{"compound": "RhAsSe", "space_group": "#198", "method": "r²SCAN", "second-order elastic constant C11 [GPa]": 305, "second-order elastic constant C12 [GPa]": 62.3, "second-order elastic constant C44 [GPa]": 76.5}
{"compound": "Sr₂La₂O₅", "space_group": "#64", "method": "r²SCAN", "second-order elastic constant C44 [GPa]": 61.9, "second-order elastic constant C55 [GPa]": 52.1, "second-order elastic constant C66 [GPa]": 18.8}
{"compound": "SrCu2GeS4", "space_group": "Pmn21", "method": "r²SCAN", "remark": "elastically unstable", "second-order elastic constant C44 [GPa]": -7.1, "second-order elastic constant C55 [GPa]": 21.9, "second-order elastic constant C66 [GPa]": 17.0}
{"compound": "Hf₂PdZn", "space_group": "#123", "method": "r²SCAN", "second-order elastic constant C11 [GPa]": 172, "second-order elastic constant C12 [GPa]": 133, "second-order elastic constant C13 [GPa]": 121, "second-order elastic constant C33 [GPa]": 183, "second-order elastic constant C44 [GPa]": 54.8, "second-order elastic constant C66 [GPa]": 52.8}
{"compound": "monoclinic double perovskite Sr₂ScNbO₆", "method": "r²SCAN", "second-order elastic constant C11 [GPa]": 277, "second-order elastic constant C12 [GPa]": 109, "second-order elastic constant C13 [GPa]": 112, "second-order elastic constant C22 [GPa]": 277, "second-order elastic constant C23 [GPa]": 90.6, "second-order elastic constant C33 [GPa]": 284}
{"compound": "Ti₅Fe₄Sb₄", "space_group": "#160", "method": "r²SCAN", "second-order elastic constant C11 [GPa]": 188, "second-order elastic constant C12 [GPa]": 73.9, "second-order elastic constant C13 [GPa]": 57.4, "second-order elastic constant C33 [GPa]": 190, "second-order elastic constant C44 [GPa]": 67.2, "second-order elastic constant C14 [GPa]": 4.4}
{"compound": "Zr4InPN2", "space_group": "P-6m2", "method": "r²SCAN", "second-order elastic constant C11 [GPa]": 279, "second-order elastic constant C12 [GPa]": 92.5, "second-order elastic constant C13 [GPa]": 101, "second-order elastic constant C33 [GPa]": 286, "second-order elastic constant C44 [GPa]": 112}
{"compound": "Na₂CdSnS₄", "space_group": "#82", "method": "r2SCAN+rVV10 and r2SCAN", "second-order elastic constant C16 [GPa]": -1.1}
{"compound": "Cr₃(PO₄)₂", "space_group": "#2", "method": "r2SCAN+U", "second-order elastic constant C24 [GPa]": 10.5, "second-order elastic constant C25 [GPa]": 14.4, "second-order elastic constant C26 [GPa]": -44.4, "second-order elastic constant C34 [GPa]": 41.1, "second-order elastic constant C35 [GPa]": 27.1, "second-order elastic constant C36 [GPa]": -9.9}
{"compound": "Y₂MgAg", "space_group": "#123", "method": "r²SCAN", "second-order elastic constant C11 [GPa]": 99.0, "second-order elastic constant C12 [GPa]": 21.1, "second-order elastic constant C13 [GPa]": 44.5, "second-order elastic constant C33 [GPa]": 81.4, "second-order elastic constant C44 [GPa]": 43.8, "second-order elastic constant C66 [GPa]": 24.2}
{"compound": "Y₂As₄O₉", "space_group": "#2", "method": "r²SCAN", "second-order elastic constant C24 [GPa]": -8.0, "second-order elastic constant C25 [GPa]": -0.6, "second-order elastic constant C26 [GPa]": 0.7, "second-order elastic constant C34 [GPa]": -8.3, "second-order elastic constant C35 [GPa]": 13.8, "second-order elastic constant C36 [GPa]": -1.5}
{"compound": "Y₂Sc₃Se₆", "space_group": "#12", "method": "r²SCAN", "second-order elastic constant C11 [GPa]": 125, "second-order elastic constant C12 [GPa]": 33.9, "second-order elastic constant C13 [GPa]": 46.8, "second-order elastic constant C22 [GPa]": 127, "second-order elastic constant C23 [GPa]": 46.8, "second-order elastic constant C33 [GPa]": 113}
{"compound": "Sc₄Ag₃Au₂", "space_group": "#164", "method": "r²SCAN", "second-order elastic constant C11 [GPa]": 156, "second-order elastic constant C12 [GPa]": 94.0, "second-order elastic constant C13 [GPa]": 57.4, "second-order elastic constant C33 [GPa]": 126, "second-order elastic constant C44 [GPa]": 8.6, "second-order elastic constant C14 [GPa]": -2.0}
{"compound": "BiTaO4", "space_group": "Pnc2", "method": "r²SCAN", "second-order elastic constant C11 [GPa]": 184, "second-order elastic constant C12 [GPa]": 117, "second-order elastic constant C13 [GPa]": 46.9, "second-order elastic constant C22 [GPa]": 204, "second-order elastic constant C23 [GPa]": 90.5, "second-order elastic constant C33 [GPa]": 143}
{"compound": "HfPdSi", "space_group": "#62", "method": "r²SCAN", "second-order elastic constant C44 [GPa]": 110, "second-order elastic constant C55 [GPa]": 104, "second-order elastic constant C66 [GPa]": 128}
{"compound": "KCrF3", "space_group": "C2/m", "method": "r2SCAN+U", "second-order elastic constant C46 [GPa]": -3.4}